According to r²SCAN+rVV10, Ag₂CdSe₂ in Cmc2₁ has a volumetric mass density of 6.03 g/cm3 and a crystal binding energy relative to isolated atoms of 2.87 eV atom⁻¹.
According to r²SCAN+rVV10, AlAsO₃ in R-3 has a volumetric mass density of 4.04 g/cm3, a ΔE vs. competing phases of 0 meV/atom and a crystal binding energy relative to isolated atoms of 5.41 eV atom⁻¹.
According to DFT (r2SCAN), Sc₂Rh₇Zn₇ in R-3m has a volumetric mass density of 9.35 g/cm3, a crystal binding energy relative to isolated atoms of 4.14 eV atom⁻¹ and a total density of states (TDOS) at EF of 0.30 per eV per atom.
According to r²SCAN+rVV10, ScPo in P6₃/mmc has a volumetric mass density of 7.59 g/cm3, a ΔE vs. competing phases of 4 meV/atom, a crystal binding energy relative to isolated atoms of 4.31 eV atom⁻¹ and a total density of states (TDOS) at EF of 0.68 per eV per atom.